Simulation summary

We ran DFT (r2SCAN) on FePt$_{3}$O$_{8}$ (#186) (at 300 K) and found that its lattice thermal conductivity is 19 W/m·K, its κ$_{lat}$ without phonon-isotope scattering is 20 W/m·K, its lattice thermal conductivity at a grain size of 100 nm is 8.4 W/m·K, its phonon thermal diffusivity is 7.5 mm²/s, its isochoric heat capacity per unit volume is 2.59 MJ/(m³ K) and its anharmonic phonon line width in % of frequency (heat-capacity-weighted average) is 1.0. When WFe4Ge (Imma) is calculated with DFT (r2SCAN), the D(E$_{F}$) is 0.50 per eV per atom. When Fr$_{2}$RbGdCl$_{6}$ (#225) is calculated with r2SCAN + SOC, the spin magnetization is 0.22 T. We ran r2SCAN + SOC on holes in Cs2AgBiCl6 double perovskite (Fm-3m) and found that its Seebeck coefficient (1e+18 cm⁻³ doping, 600 K) is 620 uV/K, its Seebeck coefficient (1e+19 cm⁻³ doping, 600 K) is 423 uV/K, its Seebeck coefficient (1e+20 cm⁻³ doping, 600 K) is 232 uV/K and its Seebeck coefficient (1e+21 cm⁻³ doping, 600 K) is 60 uV/K. We ran hybrid DFT (HSE06) on ZnVO3 (Cmcm) (remark: doubtful) and found that its CBM effective mass is 1.72 m0. We ran r2SCAN+rVV10 on PbSBr (C2/m) (remark: with spin-orbit coupling) and found that its ΔE vs. competing phases is 31 meV atom⁻¹. We ran r2SCAN with HSE06 band edges on a-ZrO$_{2}$ with a Sn$_{3}$Co overlayer (remark: a learned potential made the glass; doubtful) and found that its Φ$_{Bp}$ is 3.689 eV. We ran DFT (r2SCAN) on ZrPt$_{5}$P (#123) and found that its mean imaginary part of the interband dielectric function from 800 to 2500 nm is 27. We ran r2SCAN + SOC on Hf$_{2}$Fe$_{2}$Al (#65) and found that its μ$_{orb}$ of Fe (spins ∥ c) is 0.048 Bohr magnetons and its local orbital moment on Fe for spin quantisation along the a axis is 0.048 Bohr magnetons. When F-43m InAs(110) on P-4m2 InGaAs2(100) [zincblende (110)], fit 3 is calculated with r2SCAN+rVV10 (remark: this method missed its lab check), the valence band lineup (InAs measured from InGaAs$_{2}$) is -0.07 eV and the conduction band lineup (InAs measured from InGaAs$_{2}$) is -0.28 eV. When Y$_{3}$Co$_{3}$Zn (#63) is calculated with DFT (r2SCAN), the V$_{zz}$ at the Zn nucleus is 7.51 ×10²¹ V/m², the EFG asymmetry parameter η at the Zn site is 0.90, the absolute value of eQV_zz/h at the zinc nucleus is 22.1 MHz and the highest Zn NQR frequency is 5.95 MHz. When Ta$_{5}$Si$_{3}$N (#193) is calculated with DFT (PBEsol), the average volume per atom is 14.2 Å3/atom. We ran DFT (r2SCAN) on ilmenite-type LiAsO$_{3}$ (#148) and found that its constant-volume specific heat (Cv, 298 K) is 0.657 kJ/(kg K). When Sr$_{2}$La$_{4}$Cu$_{4}$O$_{13}$ (#65) is calculated with DFT (r2SCAN), the net magnetic moment μ is 0.00 μB/atom. When Y$_{2}$InZrN$_{2}$ (#194) (spin-orbit: if heavy) is calculated with linear response in r2SCAN, the EPC constant λ (r2SCAN, SOC-corrected where applicable) is 0.31. When BiAuF$_{6}$ (#92) is calculated with DFT (r2SCAN), the heat of formation is -1.90 eV atom⁻¹.